DFT results

[r²SCAN] SrNb2O4 (space group Pbcm): magnetic moment per formula unit = 0.00 μB
[r²SCAN-L] MoHf2S6 (space group R-3) (remark: another spin order may be lower): magnetic moment = 2.00 μB/formula unit
[r²SCAN+rVV10] Ti3WC4 (space group R-3m): magnetic moment per formula unit = 0.00 μB
[r²SCAN+U] KCuCrF6 (space group P4mm): magnetic moment per formula unit = 0.00 μB
[r²SCAN+rVV10] CrSiSe3 (space group R-3): net moment = 0.00 μB/formula unit
[r²SCAN] GeRu2O6 (space group P21/c): net moment = 0.00 μB/formula unit
[r²SCAN+rVV10] Pt6Si5 (space group P21/m): total spin moment per formula unit = 0.00 μB
[r²SCAN] Cs2BiReO6 (space group R3m): total spin moment = 0.00 μB/formula unit
[GGA-PBEsol] Gd2SeO (space group R-3m): total magnetic moment per formula unit = 0.00 μB
[r²SCAN] SrMgAg2 (space group Pna21): magnetic moment = 0.00 μB/formula unit
[r²SCAN] magnesite (magnesium carbonate) (space group R-3c): total spin moment per formula unit = 0.00 μB
[GGA-PBEsol] Co4NiAl3 (space group P4mm) (remark: another spin order may be lower): total magnetic moment = 4.84 μB/formula unit
[r²SCAN] Ag2MnTe2 (space group Cc): total spin moment = 0.00 μB/formula unit
[r²SCAN] CaScAsF2 (space group P3m1): net moment = 0.00 μB/formula unit
[r²SCAN+rVV10] CuTcO4 (space group I-4): total magnetic moment per formula unit = 0.00 μB
[r²SCAN] Al3C (space group P-3m1): magnetic moment = 0.00 μB per formula unit